Computed values

According to r2SCAN+rVV10, KSb4F13 (I4/m) has a volume of the conventional unit cell of 546.1 Å³ and a number of formula units Z of 2.
At the optB88-vdW level, cobalt mononitride (F-43m) shows a volume of the conventional unit cell (Z = 4) of 77.48 Å³.
At the r2SCAN+rVV10 level, RaIn<sub>2</sub>Po<sub>4</sub> (I422) shows a volume of the conventional unit cell of 576.8 Å³, a number of formula units Z of 2 and a volume per atom of 41.20 Å³.
At the vdW-DF-cx level, Si<sub>5</sub>Sn (R32) shows a volume of the conventional unit cell (hexagonal axes, Z = 3) of 325.3 Å³.
At the r2SCAN+SOC level, NiAl4 (R-3m) shows a volume of the conventional unit cell (hexagonal axes) of 217.1 Å³ and a number of formula units Z of 3.
According to PET-MAD-S 1.6+D3(BJ) (machine-learned potential), In<sub>3</sub>Al<sub>2</sub>Sb<sub>5</sub> (Cm) has a volume of the conventional unit cell of 642.2 Å³ and a number of formula units Z of 2.
According to PET-OMAD-S (machine-learned potential), calcium zirconium selenide (Pnma) has a volume of the conventional unit cell (20 atoms) of 476.3 Å³ and a volume per atom of 23.82 Å³.
At the DFT-HSE06 level, Ti<sub>5</sub>Mo<sub>3</sub> (Cmmm) shows a volume of the conventional unit cell (16 atoms) of 257.1 Å³.
At the DFT-HSE06 level, Nb<sub>3</sub>V<sub>2</sub>Zn (Cmmm) (remark: doubtful: it relaxed to a cell whose proportions differ from the given one's by over 8%) shows a volume of the conventional unit cell (12 atoms) of 190.5 Å³.
At the DFT-PBE level, Mn<sub>5</sub>In<sub>3</sub>B (P6<sub>3</sub>/mcm) shows a volume of the conventional unit cell (Z = 2) of 279.9 Å³.
According to DFT-HSE06, Nd<sub>2</sub>Ta<sub>2</sub>O<sub>7</sub>Cl<sub>2</sub> (C2/m) has a volume of the conventional unit cell (26 atoms) of 382.5 Å³ and a volume per atom of 14.71 Å³.
According to DFT-r2SCAN, VFe<sub>2</sub>Ni (R-3m) (remark: doubtful) has a volume of the conventional unit cell (hexagonal axes) of 143.6 Å³ and a number of formula units Z of 3.
At the DFT-PBEsol level, NbNiSi (F-43m) shows a volume of the conventional unit cell of 177.0 Å³ and a number of atoms in the cell of 12.
According to DFT-r2SCAN, gallium(III) telluride (Cc) has a volume of the conventional unit cell of 641.8 Å³ and a number of formula units Z of 4.
According to optB88-vdW, SnSSe (P3m1) has a volume of the conventional unit cell (6 atoms) of 153.5 Å³.
According to OFR2, MgZn5Te6 (P-31m) has a volume of the conventional unit cell of 282.0 Å³ and a number of atoms in the cell of 12.
At the MS-PBEl level, TiMo2Ru3 (P4/mmm) shows a volume of the conventional unit cell (Z = 1) of 87.29 Å³.
At the r2SCAN+rVV10 level, Y<sub>4</sub>GeTe<sub>2</sub>Se (P2/m) shows a volume of the conventional unit cell of 214.3 Å³, a number of atoms in the cell of 8 and a volume per atom of 26.79 Å³.
At the DFT-PBE level, Ta3OsIrB2 (Amm2) shows a volume of the conventional unit cell (Z = 2) of 185.5 Å³.
At the r2SCAN+D3(BJ) level, LiCa<sub>2</sub>NS (P4/mmm) shows a volume of the conventional unit cell (Z = 1) of 86.63 Å³.
According to AM05, BaLiSi (P6<sub>3</sub>/mmc) has a volume of the conventional unit cell (6 atoms) of 166.0 Å³.
According to DFT (LDA), ScTiZn (P4/nmm) has a volume of the conventional unit cell (6 atoms) of 101.5 Å³ and a volume per atom of 16.91 Å³.
According to DFT-r2SCAN, Sc<sub>2</sub>MgSi<sub>2</sub> (P4/mbm) has a volume of the conventional unit cell (Z = 2) of 186.3 Å³.
At the DFT-r2SCAN level, Pd<sub>3</sub>Ga<sub>4</sub> (R-3m) shows a volume of the conventional unit cell (hexagonal axes, 21 atoms) of 330.8 Å³.
At the DFT-r2SCAN level, Ta5Ga2Ge (I4/mcm) shows a volume of the conventional unit cell of 529.9 Å³ and a number of atoms in the cell of 32.
At the DFT-r2SCAN level, Cu<sub>2</sub>P (Fm-3m) shows a volume of the conventional unit cell of 161.5 Å³ and a number of atoms in the cell of 12.
According to DFT-PBEsol, magnesium peroxide (Pa-3) has a volume of the conventional unit cell of 113.4 Å³ and a number of formula units Z of 4.
At the DFT-r2SCAN level, Ca<sub>3</sub>Au<sub>2</sub>Bi<sub>2</sub> (Immm) shows a volume of the conventional unit cell (Z = 2) of 400.8 Å³.
At the DFT-PBEsol level, titanium dioxide-II shows a volume of the conventional unit cell (Z = 4) of 122.3 Å³ and a volume per atom of 10.19 Å³.
According to rev-vdW-DF2, ordered WSe<sub>0.5</sub>Te<sub>1.5</sub> (P2<sub>1</sub>/m) has a volume of the conventional unit cell (12 atoms) of 292.4 Å³ and a volume per atom of 24.37 Å³.
At the DFT-PBEsol level, Fe<sub>5</sub>Co<sub>4</sub>Pt (P4/mmm) shows a volume of the conventional unit cell (Z = 1) of 114.7 Å³ and a volume per atom of 11.47 Å³.
According to DFT-PBEsol, Mg2SeTe (I-42d) has a volume of the conventional unit cell (16 atoms) of 472.7 Å³.